| Formula | Symmetry | Theory | Result |
|---|---|---|---|
| Cd2MgO6U | P21/c, no. 14 | r2SCAN shifted to the HSE06 gap | refractive index at 589 nm at 7° to the c axis 2.11; refractive index at 589 nm for light polarized along b 2.15; refractive index (589 nm, nearly ⊥ bc plane) 2.15 |
| CsNOTi | Pca21, no. 29 | r2SCAN shifted to the HSE06 gap | RI at 589 nm (along a) 2.14; refractive index at 589 nm for light polarized along b 2.13; refractive index at 589 nm for light polarized along c 2.18 |
| EuO6Rb3Sb2 | P-3m1, no. 164 | r2SCAN shifted to the HSE06 gap | ordinary index n_o at 589 nm (E ⊥ c) 1.97; refractive index at 589 nm for light polarized along c 1.83 |
| Bi2Cu2HfO4Se2 | I4/mmm, no. 139 | r2SCAN shifted to the HSE06 gap | ordinary index n_o at 589 nm (E ⊥ c) 3.76; refractive index at 589 nm for light polarized along c 3.64 |
| H5Rb7S | Cmcm, no. 63 | r2SCAN+rVV10 shifted to the HSE06 gap | RI at 589 nm (along a) 1.73; refractive index at 589 nm for light polarized along b 1.76; refractive index at 589 nm for light polarized along c 1.74 |
| NaAlH2 | Pm | r2SCAN shifted to the HSE06 gap | n(589 nm) at 10° from the a axis 2.18; refractive index at 589 nm at 33° to the c axis 2.23; refractive index at 589 nm for light polarized along b 6.26 |
| Br8CsFe2Mn | Cm, no. 8 | r2SCAN+U+rVV10 shifted to the HSE06 gap | refractive index at 589 nm at 18° to the c axis 2.01; refractive index at 589 nm for light polarized along b 2.07; n(589 nm) at 29° from the a axis 2.16 |
| Ca2MgO6Te | P21/c, no. 14 | r2SCAN shifted to the HSE06 gap | refractive index at 589 nm at 19° to the c axis 1.85; refractive index at 589 nm for light polarized along b 1.85; n(589 nm) at 16° from the a axis 1.86 |